r2SCAN+rVV10 predicts that tetragonal Cd2SnGeAs4 [I-42m] has a G-modulus of 25.7 GPa, an E of 67.5 GPa, a Poisson ratio of 0.31, a ρ of 5.62 g/cc, a bulk modulus (K) of 60.1 GPa and a universal elastic anisotropy index of 0.63.